First-principles data

When As substituting for Si at the NiSi(212)/Si(001) interface (1.69×10¹⁴/cm²) is calculated with r²SCAN (remark: a nearly equal site gives another shift; the contact is strongly strained; the reference site may not be converged; an idealized interface; this method failed its lab check), the energy of segregation from the silicon interior to the interface is -0.70 eV, the segregation energy from bulk NiSi is -0.88 eV and the dopant energy difference (NiSi interior minus Si interior) is 0.18 eV.
We ran r²SCAN on Si in place of Ge at the interface of GeO2 on Ge(111) (1.79×10¹⁴ per cm²) (remark: an idealized interface; this method failed its lab check) and found that its energy of segregation from the germanium interior to the interface is -3.75 eV and its dopant-induced potential step at the GeO₂/Ge interface (positive when GeO₂ bands rise relative to Ge) is 0.10 eV.
When Cl_i at the MoSi₂(110)/Si(111) interface (1.95×10¹⁴/cm²) is calculated with r²SCAN (remark: another sort of site lies lower; a nearly equal site gives another shift; the contact is strongly strained; a lone dopant may differ; an idealized interface; this method failed its lab check), the energy of segregation from the silicon interior to the interface is -2.41 eV.
We ran HSE on the Al₀.₂₅Ga₀.₇₅As/GaAs(001) heterojunction with an interfacial Cl interstitial (1.56×10¹⁴/cm²) and found that its segregation energy from bulk Al₀.₂₅Ga₀.₇₅As is -0.04 eV and its change in band lineup (Al₀.₂₅Ga₀.₇₅As minus GaAs) is 0.04 eV.
When Te in place of Ge at the interface of GaAs on Ge(001) (1.55×10¹⁴ per cm²) is calculated with r²SCAN, the energy of segregation from the germanium interior to the interface is -0.19 eV.
We ran r²SCAN on Bi in place of Si at the interface of NiSi(010) on Si(001) (0.84×10¹⁴ per cm²) (remark: an idealized interface; this method failed its lab check) and found that its energy of segregation from the silicon interior to the interface is -0.88 eV, its segregation energy from bulk NiSi is -1.77 eV and its electron barrier change due to interface doping, Φ_Bn(doped) − Φ_Bn(clean) is -0.11 eV.
When interstitial Na at the SiO₂/Si(001) interface, rough model (1.69×10¹⁴/cm²) is calculated with HSE (remark: an idealized interface; this method failed its lab check), the energy of segregation from the silicon interior to the interface is -2.35 eV.
We ran r²SCAN on interfacial Mo_Co in CoSi₂(001)/Si₀.₅Ge₀.₅(001) (1.62×10¹⁴/cm²) (remark: the contact is strongly strained; a lone dopant may differ; an idealized interface; this method failed its lab check) and found that its segregation energy from bulk CoSi₂ is -0.10 eV.